Computed values

- orthorhombic MoPd<sub>4</sub>Pt<sub>3</sub> (space group Pmmn): DFT-r2SCAN colour CIELAB (L*) 89, colour CIELAB (a*) 0.00, colour CIELAB (b*) 2, colour CIELAB (C*) 2
- Sc3MgC4 (space group Immm): DFT-r2SCAN colour CIELAB (L*) 71, colour CIELAB (a*) -3, colour CIELAB (b*) 8, colour CIELAB (C*) 9
- orthorhombic MgNiGa<sub>4</sub> (space group Cmcm): DFT-r2SCAN colour CIELAB (L*) 87, colour CIELAB (a*) -1, colour CIELAB (b*) 2, colour CIELAB (C*) 2
- trigonal Pd<sub>6</sub>BP (space group P-31c): DFT-r2SCAN colour CIELAB (L*) 75, colour CIELAB (a*) 5, colour CIELAB (b*) 2, colour CIELAB (C*) 6
- tetragonal ScMgPt<sub>4</sub>Ga<sub>2</sub> (space group P4/mmm): DFT-r2SCAN colour CIELAB (L*) 80, colour CIELAB (a*) 1, colour CIELAB (b*) 8, colour CIELAB (C*) 8
- Sr3Zn2Sn3 (space group Cmcm): DFT-r2SCAN colour CIELAB (L*) 78, colour CIELAB (a*) 1, colour CIELAB (b*) -5, colour CIELAB (C*) 6
- tetragonal Y<sub>2</sub>Ir<sub>4</sub>Ge<sub>3</sub>Si (space group P-4m2): DFT-r2SCAN colour CIELAB (L*) 76, colour CIELAB (a*) -1, colour CIELAB (b*) 6, colour CIELAB (C*) 7
- Sr2IrBiN (space group P4/mmm): r²SCAN+rVV10 colour CIELAB (L*) 74, colour CIELAB (a*) 1, colour CIELAB (b*) 6, colour CIELAB (C*) 6
- monoclinic Mg<sub>4</sub>Ni<sub>2</sub>Sn<sub>5</sub> (space group P2/m): DFT-r2SCAN colour CIELAB (L*) 88, colour CIELAB (a*) 0.00, colour CIELAB (b*) 0.00, colour CIELAB (C*) 0.00
- rhombohedral U<sub>2</sub>Ru<sub>3</sub>Be (space group R-3m): DFT-r2SCAN colour CIELAB (L*) 84, colour CIELAB (a*) -1, colour CIELAB (b*) 2, colour CIELAB (C*) 3
- BaMgZn4Al2 (space group R-3m): DFT-r2SCAN colour CIELAB (L*) 84, colour CIELAB (a*) 1, colour CIELAB (b*) -5, colour CIELAB (C*) 5
- tetragonal FeCu<sub>5</sub>Ga<sub>2</sub> (space group P4/mmm): DFT-r2SCAN colour CIELAB (L*) 84, colour CIELAB (a*) -2, colour CIELAB (b*) 5, colour CIELAB (C*) 6
- tetragonal CaCuGa<sub>2</sub>Al (space group I-4m2): DFT-r2SCAN colour CIELAB (L*) 77, colour CIELAB (a*) 1, colour CIELAB (b*) -2, colour CIELAB (C*) 2
- hexagonal ErAuSn (space group P6<sub>3</sub>mc): DFT-r2SCAN colour CIELAB (L*) 79, colour CIELAB (a*) -1, colour CIELAB (b*) 0.00, colour CIELAB (C*) 1
- orthorhombic ScHfB<sub>4</sub> (space group Immm): DFT-r2SCAN colour CIELAB (L*) 70, colour CIELAB (a*) -3, colour CIELAB (b*) -6, colour CIELAB (C*) 6
- orthorhombic Sm<sub>2</sub>Pt<sub>3</sub>Ge<sub>5</sub> (space group Ibam): DFT-r2SCAN colour CIELAB (L*) 76, colour CIELAB (a*) 2, colour CIELAB (b*) 0.00, colour CIELAB (C*) 2
- Zr8C3N4 (space group C2/m): DFT-r2SCAN colour CIELAB (L*) 76, colour CIELAB (a*) 0.00, colour CIELAB (b*) 14, colour CIELAB (C*) 14
- tetragonal Sr<sub>2</sub>Pd<sub>3</sub>Sn<sub>4</sub>Ge (space group P-4m2): DFT-r2SCAN colour CIELAB (L*) 79, colour CIELAB (a*) 3, colour CIELAB (b*) 11, colour CIELAB (C*) 12
- hexagonal ScMgIn (space group P6<sub>3</sub>/mmc): DFT-r2SCAN colour CIELAB (L*) 71, colour CIELAB (a*) 7, colour CIELAB (b*) -2, colour CIELAB (C*) 7
- Ta3Rh4Pd (space group Pmma): DFT-r2SCAN colour CIELAB (L*) 81, colour CIELAB (a*) 0.00, colour CIELAB (b*) 1, colour CIELAB (C*) 1
- tetragonal MgTi<sub>5</sub>Mn<sub>4</sub> (space group P4/mmm): DFT-r2SCAN colour CIELAB (L*) 78, colour CIELAB (a*) -1, colour CIELAB (b*) 1, colour CIELAB (C*) 1
- skutterudite EuRu<sub>4</sub>P<sub>12</sub>: DFT-r2SCAN colour CIELAB (L*) 69, colour CIELAB (a*) 2, colour CIELAB (b*) -5, colour CIELAB (C*) 5
- orthorhombic vanadium hemicarbide (V<sub>2</sub>C) (space group Pnma): DFT-r2SCAN colour CIELAB (L*) 80, colour CIELAB (a*) 0.00, colour CIELAB (b*) 1, colour CIELAB (C*) 1
- tetragonal Ni<sub>2</sub>MnGa (space group I4/mmm): DFT-r2SCAN colour CIELAB (L*) 75, colour CIELAB (a*) -5, colour CIELAB (b*) 3, colour CIELAB (C*) 6